Calculated properties

When Y3Bi2As (P-3m1) is calculated with r2SCAN+rVV10, the quadrupole coupling size (As) is 12.7 MHz and the highest NQR line (As) is 6.37 MHz.
We ran r2SCAN+U on Mn2BaF6 (P-31m) and found that its quadrupole coupling size (Mn) is 7.18 MHz, its highest NQR line (Mn) is 2.15 MHz, its field gradient Vzz (F) is -3.39 ×10²¹ V/m² and its field gradient's asymmetry (F) is 0.44.
We ran r²SCAN on GaNiTb (Pnma) and found that its quadrupole coupling size (Ga) is 21.5 MHz and its highest NQR line (Ga) is 10.7 MHz.
When Ca2ScPt7As3 (I-4m2) is calculated with r²SCAN, the quadrupole coupling size (Sc) is 1.22 MHz and the highest NQR line (Sc) is 0.260 MHz.
When Co2TmB2C (I4/mmm) is calculated with r²SCAN, the quadrupole coupling size (B) is 1.12 MHz, the highest NQR line (B) is 0.559 MHz, the field gradient Vzz (C) is -1.39 ×10²¹ V/m² and the field gradient's asymmetry (C) is 0.00.
We ran r²SCAN on Zn2Pd5As (Pbam) and found that its quadrupole coupling size (As) is 59.2 MHz and its highest NQR line (As) is 30.2 MHz.
When ThMgZn4 (P6/mmm) is calculated with r²SCAN, the quadrupole coupling size (Mg) is 4.16 MHz, the highest NQR line (Mg) is 1.25 MHz, the field gradient Vzz (Zn) is 3.25 ×10²¹ V/m², the field gradient's asymmetry (Zn) is 0.00, the quadrupole coupling size (Zn) is 9.58 MHz and the highest NQR line (Zn) is 2.87 MHz.
When GaIn2Pd4Ca (R-3m) is calculated with r²SCAN, the quadrupole coupling size (In) is 193 MHz, the highest NQR line (In) is 32.1 MHz, the field gradient Vzz (Ga) is -5.51 ×10²¹ V/m², the field gradient's asymmetry (Ga) is 0.00, the quadrupole coupling size (Ga) is 22.8 MHz and the highest NQR line (Ga) is 11.4 MHz.
We ran r²SCAN on ordered Hf0.5Zr4.5Zn (P4/mmm) and found that its quadrupole coupling size (Zn) is 2.22 MHz and its highest NQR line (Zn) is 0.667 MHz.
When Cu2Ti (Cmcm) is calculated with r²SCAN, the quadrupole coupling size (Cu) is 8.01 MHz and the highest NQR line (Cu) is 4.04 MHz.
When TaTi3Se8 (R-3m) is calculated with r2SCAN+rVV10, the quadrupole coupling size (Ta) is 1037 MHz and the highest NQR line (Ta) is 222 MHz.
When K3Zn2MnF9 (P4/mmm) is calculated with r2SCAN+U, the quadrupole coupling size (Mn) is 23.2 MHz and the highest NQR line (Mn) is 6.96 MHz.
When CuMgVO4 (Cmcm) is calculated with r²SCAN, the quadrupole coupling size (Mg) is 1.57 MHz, the highest NQR line (Mg) is 0.449 MHz, the field gradient Vzz (V) is -0.52 ×10²¹ V/m², the field gradient's asymmetry (V) is 0.34, the quadrupole coupling size (V) is 0.656 MHz and the highest NQR line (V) is 0.139 MHz.
We ran r²SCAN on Ru2Ca2B2C (C2/m) and found that its quadrupole coupling size (Ru) is 102 MHz, its highest NQR line (Ru) is 30.7 MHz, its field gradient Vzz (B) is 1.27 ×10²¹ V/m², its field gradient's asymmetry (B) is 0.96, its quadrupole coupling size (B) is 1.25 MHz and its highest NQR line (B) is 0.714 MHz.
When Ti6ZnAs2 (P-62m) is calculated with r²SCAN, the quadrupole coupling size (As) is 24.9 MHz and the highest NQR line (As) is 12.5 MHz.
When Zn8CuNi2 (C2/m) is calculated with r²SCAN, the quadrupole coupling size (Cu) is 7.14 MHz and the highest NQR line (Cu) is 3.78 MHz.
We ran r2SCAN+U on NiCa2PoO6 (P2_1/c) and found that its quadrupole coupling size (Ni) is 1.94 MHz, its highest NQR line (Ni) is 0.980 MHz, its field gradient Vzz (Po) is -4.23 ×10²¹ V/m² and its field gradient's asymmetry (Po) is 0.49.
When InIBr2 (P-1) is calculated with r2SCAN+rVV10, the quadrupole coupling size (I) is 765 MHz and the highest NQR line (I) is 224 MHz.
We ran r2SCAN+rVV10 on InCuBa4S6 (P2_1/c) and found that its quadrupole coupling size (In) is 50.3 MHz and its highest NQR line (In) is 8.28 MHz.
When PtTa2Ti2 (I4/mmm) is calculated with r²SCAN, the quadrupole coupling size (Ta) is 1113 MHz and the highest NQR line (Ta) is 239 MHz.
When C4H8N2O2 (Pbca) is calculated with r2SCAN+rVV10, the quadrupole coupling size (N) is 3.15 MHz and the highest NQR line (N) is 2.70 MHz.
We ran r2SCAN+rVV10 on MgBiNaBr6 (P-31c) and found that its quadrupole coupling size (Bi) is 18.9 MHz, its highest NQR line (Bi) is 3.15 MHz, its field gradient Vzz (Mg) is -0.036 ×10²¹ V/m², its field gradient's asymmetry (Mg) is 0.00, its quadrupole coupling size (Mg) is 0.173 MHz and its highest NQR line (Mg) is 0.052 MHz.
We ran r²SCAN on Ni4Rh3Cu (I4/mmm) and found that its quadrupole coupling size (Cu) is 7.22 MHz and its highest NQR line (Cu) is 3.61 MHz.
We ran r²SCAN on ZnPdBa (P-6m2) and found that its quadrupole coupling size (Pd) is 98.6 MHz, its highest NQR line (Pd) is 29.6 MHz, its field gradient Vzz (Zn) is 7.27 ×10²¹ V/m², its field gradient's asymmetry (Zn) is 0.00, its quadrupole coupling size (Zn) is 21.4 MHz and its highest NQR line (Zn) is 6.43 MHz.
When CsBa2Mn2F11 (I4/mmm) is calculated with r2SCAN+U, the quadrupole coupling size (Ba) is 10.8 MHz, the highest NQR line (Ba) is 5.42 MHz, the field gradient Vzz (Mn) is -8.56 ×10²¹ V/m², the field gradient's asymmetry (Mn) is 0.00, the quadrupole coupling size (Mn) is 68.3 MHz and the highest NQR line (Mn) is 20.5 MHz.
We ran r²SCAN on Ni8ZrLaB2 (P6/mmm) and found that its quadrupole coupling size (Zr) is 27.6 MHz, its highest NQR line (Zr) is 8.29 MHz, its field gradient Vzz (B) is -0.59 ×10²¹ V/m², its field gradient's asymmetry (B) is 0.00, its quadrupole coupling size (B) is 0.582 MHz and its highest NQR line (B) is 0.291 MHz.
We ran r²SCAN on ZnPtCa (Pnma) and found that its quadrupole coupling size (Zn) is 8.00 MHz and its highest NQR line (Zn) is 2.24 MHz.
We ran r2SCAN+rVV10 on C10H10N2O2 (P2_1/c) and found that its quadrupole coupling size (N) is 4.56 MHz and its highest NQR line (N) is 3.93 MHz.
We ran r²SCAN on GaZn2Y3 (P4/mmm) and found that its quadrupole coupling size (Ga) is 12.4 MHz and its highest NQR line (Ga) is 6.21 MHz.
We ran r2SCAN+rVV10 on Ca4As2Se (Fd-3m) and found that its quadrupole coupling size (As) is 49.1 MHz, its highest NQR line (As) is 24.6 MHz and its field gradient Vzz (Se) is 0.00 ×10²¹ V/m².
When Sn4MnMg (I4/mcm) is calculated with r²SCAN, the quadrupole coupling size (Mn) is 12.3 MHz, the highest NQR line (Mn) is 3.70 MHz, the field gradient Vzz (Sn) is -10.8 ×10²¹ V/m² and the field gradient's asymmetry (Sn) is 0.51.
When SnNiMg (P4/nmm) is calculated with r²SCAN, the quadrupole coupling size (Ni) is 1.38 MHz, the highest NQR line (Ni) is 0.690 MHz, the field gradient Vzz (Sn) is -2.66 ×10²¹ V/m² and the field gradient's asymmetry (Sn) is 0.00.